First-principles data

DFT (PBEsol) run on V2Sn in I4/mmm, no. 139 finished: resistivity–mean free path product in the basal plane = 13.01 10⁻¹⁶ Ω m², ρλ along the c-axis = 12.12 10⁻¹⁶ Ω m²